Calculated properties

tetragonal In₂CuIr₂CoTi₂ (P-4m2, no. 115) by r2SCAN => states at the Fermi level per eV per atom of its element (Ti 3d) 0.98, states at the Fermi level per eV per atom of its element (Co 3d) 0.43, states at the Fermi level per eV per atom of its element (Ir 5d) 0.39, states at the Fermi level per eV per atom of its element (Cu 3d) 0.23, states at the Fermi level per eV per atom of its element (In 5s) 0.030, states at the Fermi level per eV per atom of its element (In 5p) 0.32
monoclinic La₅As₄Se (C2/m, no. 12) by r2SCAN+rVV10 => states at the Fermi level per eV per atom of its element (La 5d) 0.36, states at the Fermi level per eV per atom of its element (La 4f) 0.047, states at the Fermi level per eV per atom of its element (As 4s) 0.001, states at the Fermi level per eV per atom of its element (As 4p) 0.060, states at the Fermi level per eV per atom of its element (Se 4p) 0.036
orthorhombic PtCaGe₂ (Immm, no. 71) by r2SCAN => states at the Fermi level per eV per atom of its element (Ca 3d) 0.23, states at the Fermi level per eV per atom of its element (Pt 5d) 0.19, states at the Fermi level per eV per atom of its element (Ge 4s) 0.029, states at the Fermi level per eV per atom of its element (Ge 4p) 0.29
monoclinic ordered Hf₁.₅Zr₁.₅Pt₂ (Pm, no. 6) by r2SCAN => states at the Fermi level per eV per atom of its element (Hf 5d) 0.99, states at the Fermi level per eV per atom of its element (Zr 4d) 1.31, states at the Fermi level per eV per atom of its element (Pt 5d) 0.22
tetragonal Sn₂AgMg (P4/mmm, no. 123) by r2SCAN => states at the Fermi level per eV per atom of its element (Ag 4d) 0.053, states at the Fermi level per eV per atom of its element (Sn 5s) 0.068, states at the Fermi level per eV per atom of its element (Sn 5p) 0.39
MgPdAgIn (F-43m) by r2SCAN => states at the Fermi level per eV per atom of its element (Pd 4d) 0.19, states at the Fermi level per eV per atom of its element (Ag 4d) 0.044, states at the Fermi level per eV per atom of its element (In 5s) 0.081, states at the Fermi level per eV per atom of its element (In 5p) 0.54
Ca3Mg2In4 (C2/m) by r2SCAN => states at the Fermi level per eV per atom of its element (Ca 3d) 0.34, states at the Fermi level per eV per atom of its element (In 5s) 0.045, states at the Fermi level per eV per atom of its element (In 5p) 0.29
tetragonal InZn₃Pt₄Sr₂ (P-4m2, no. 115) by r2SCAN => states at the Fermi level per eV per atom of its element (Sr 4d) 0.32, states at the Fermi level per eV per atom of its element (Pt 5d) 0.17, states at the Fermi level per eV per atom of its element (Zn 3d) 0.008, states at the Fermi level per eV per atom of its element (In 5s) 0.081, states at the Fermi level per eV per atom of its element (In 5p) 0.61